Task: estimate the r²SCAN result for orthorhombic Ce2MnN3 in Immm, orthorhombic.
Answer: magnetic moment per formula unit 0.00 μB

Task: estimate the GGA-PBE result for hexagonal FeBC in P-6m2, hexagonal (remark: another spin order may be lower).
Answer: total spin moment 2.72 μB/formula unit

Task: estimate the HSE result for triclinic Lu4HfGe2O12 in P-1, triclinic.
Answer: net moment 0.00 μB/formula unit

Task: estimate the r²SCAN+rVV10 result for Cs2Sr2BiAs in P4mm.
Answer: total spin moment per formula unit 0.00 μB

Q: What does HSE give for cubic Nd3SrN in Pm-3m, cubic (remark: another spin order may be lower)?
A: The magnetic moment is 11.75 μB/formula unit.

Q: What does rev-vdW-DF2 give for daubréelite (FeCr2S4)?
A: The magnetic moment is 2.00 μB per formula unit.

Q: What does r²SCAN give for Ti2Co12P7 in P-6?
A: The magnetic moment is 7.44 μB per formula unit.

Task: estimate the r²SCAN+rVV10 result for cubic K2IrCl6 in Fm-3m, cubic.
Answer: magnetic moment 1.00 μB per formula unit

Q: What does DFT-LDA give for CuCrO2 in R-3m (remark: not the ground state)?
A: The total magnetic moment per formula unit is 3.0 μB.

Task: estimate the GGA-PBEsol result for B2 NiMn in Pm-3m, cubic.
Answer: total spin moment 4.29 μB per formula unit

Q: What does r²SCAN+U give for CrF3 in Pm-3m?
A: The magnetic moment is 0.00 μB per formula unit.

Q: What does HSE give for SrCoS2O8 in C2/m (remark: another spin order may be lower)?
A: The net magnetic moment is 3.0 μB per formula unit.

Task: estimate the SCAN+rVV10 result for rhombohedral PrCrO3 in R-3c, rhombohedral (remark: another spin order may be lower).
Answer: magnetic moment per formula unit 5.0 μB

Task: estimate the r²SCAN+rVV10 result for hexagonal ThBeC in P6_3/mmc, hexagonal.
Answer: net moment per formula unit 0.00 μB

Q: What does MS2 give for trigonal Ge2Fe2O5 in P-3m1, trigonal (remark: another spin order may be lower)?
A: The net moment per formula unit is 8.19 μB.

Task: estimate the r²SCAN result for LaYB4 in P6/mmm.
Answer: magnetic moment 0.00 μB per formula unit

Q: What does r²SCAN give for tetragonal HfB2O5 in I4/mcm, tetragonal?
A: The net magnetic moment is 0.00 μB per formula unit.

Q: What does r²SCAN give for cubic Y2V2O7 in Fd-3m, cubic?
A: The net magnetic moment per formula unit is 2.00 μB.

Task: estimate the r²SCAN+rVV10 result for orthorhombic CdSiN2 in Pna2_1, orthorhombic.
Answer: magnetic moment 0.00 μB/formula unit

Q: What does r²SCAN+rVV10 give for Pb5Te4Se in I4/mmm?
A: The total magnetic moment per formula unit is 0.00 μB.

Q: What does r²SCAN+rVV10 give for RhGeRuTe3 in P21?
A: The magnetic moment per formula unit is 0.00 μB.

Task: estimate the r²SCAN result for tetragonal Mn3Co4Ge in I4/mmm, tetragonal.
Answer: magnetic moment 13.02 μB per formula unit

Task: estimate the r²SCAN+U+rVV10 result for tetragonal SrGdMnO4 in I4mm, tetragonal (remark: the magnetic order is undecided).
Answer: net magnetic moment 0.00 μB/formula unit

Q: What does GGA-PBEsol give for hexagonal Ho3GeSi4 in P-62c, hexagonal (remark: 4f moments left out)?
A: The total magnetic moment is 0.00 μB per formula unit.

Q: What does GGA-PBE give for orthorhombic Sc3Mn2Si3 in Cmcm, orthorhombic (remark: other calculations of this phase find no net moment)?
A: The magnetic moment is 3.69 μB per formula unit.

Task: estimate the r²SCAN+U result for BaNiP2O7 in P21/c (remark: the magnetic order is undecided).
Answer: net magnetic moment 0.00 μB/formula unit

Q: What does r²SCAN+D3 give for hexagonal YCo3B2 in P6/mmm, hexagonal (remark: in its own antiferromagnetic order)?
A: The magnetic moment per formula unit is 0.00 μB.

Task: estimate the r²SCAN result for tetragonal BaBeF4 in I4_1/a, tetragonal.
Answer: net magnetic moment 0.00 μB per formula unit

Task: estimate the r²SCAN+rVV10 result for YPtTiTe5 in P21/m (remark: the magnetic order is undecided).
Answer: net magnetic moment 1.0 μB per formula unit

Task: estimate the rev-vdW-DF2 result for rhombohedral BiSbSi2Se6 in R3, rhombohedral.
Answer: net moment 0.00 μB per formula unit

Task: estimate the r²SCAN result for trigonal Mg3SbAs in P3m1, trigonal.
Answer: magnetic moment 0.00 μB/formula unit

Q: What does r²SCAN+rVV10 give for WSeBr4 in P-1?
A: The magnetic moment is 0.00 μB/formula unit.